AcSiS$_{3}$ (P2$_{1}$/c, monoclinic), (1 0 0) facet by r2SCAN meta-GGA → γ$_{surf}$ 0.45 J/m2
HfPtPd$_{2}$ (Cmcm, orthorhombic), (0 0 1) facet, d$_{slab}$ = 4.6 Å by r2SCAN+SOC (remark: doubtful: it includes the strain energy of another functional's geometry) → γ$_{surf}$ 1.76 J/m2
BaAl2S4 (I422), (100) surface, 3.8 Å film by HSE06 hybrid DFT → γ$_{surf}$ 0.24 J/m2
LiAlSi$_{2}$C$_{3}$ (Cmc2$_{1}$, orthorhombic), (1 0 0) facet by r2SCAN meta-GGA → γ$_{surf}$ 1.69 J/m2